Computed values

Na2InAlSe2S2 (space group C2)
functional: DFT (LDA)
unit-cell volume: 398.4 Å³
number of formula units Z: 2

BaPbF6 (space group R-3m)
functional: DFT-r2SCAN
cell volume (hexagonal axes): 380.6 Å³
number of formula units Z: 3

perovskite GdScO3
functional: SevenNet-0 (machine-learned potential)
unit cell volume (Z = 4): 256.1 Å³

YB2C2 (space group P4/mbm)
functional: DFT-r2SCAN
unit cell volume (Z = 2): 101.9 Å³

Hf5CrN6 (space group P4/mmm)
functional: DFT-PBEsol
volume of the conventional unit cell: 132.1 Å³
number of atoms in the cell: 12

Hf5CO4 (space group R-3m)
functional: DFT-PBE
cell volume (hexagonal axes): 358.5 Å³
number of atoms in the cell: 30

HfTiC2 (space group C2/m)
functional: WC
volume of the conventional unit cell: 179.7 Å³
number of formula units Z: 4

CsIrO4 (space group I41/a)
functional: DFT-r2SCAN
unit-cell volume (24 atoms): 516.0 Å³

LiCuMnSnO4 (space group I-4)
functional: r2SCAN+U
volume of the conventional unit cell (16 atoms): 205.1 Å³

MnTiF6 (space group R-3)
functional: r2SCAN+U
unit-cell volume (hexagonal axes, Z = 3): 336.0 Å³
volume per atom: 14.00 Å³

Cs2SrSnCl6 (space group Fm-3m)
functional: r2SCAN+rVV10
unit-cell volume: 1398 Å³
number of atoms in the cell: 40

ScInS2Te (space group Imm2)
functional: PET-OMat-S (machine-learned potential)
unit cell volume: 672.1 Å³
number of atoms in the cell: 20

NiAsSe (space group Pmn21)
functional: r2SCAN+rVV10
unit cell volume (Z = 2): 101.6 Å³
volume per atom: 16.93 Å³

InAl3PAs3 (space group Cm)
functional: DFT-PBEsol
volume of the conventional unit cell: 374.6 Å³
number of atoms in the cell: 16
volume per atom: 23.41 Å³

MgCd2Hg2Se5 (space group I-4m2)
functional: MACE-MPA-0 (machine-learned potential)
unit cell volume: 600.0 Å³
number of atoms in the cell: 20

Na2PtS2 (space group Cmc21)
functional: DFT-r2SCAN
unit cell volume: 399.8 Å³
number of atoms in the cell: 20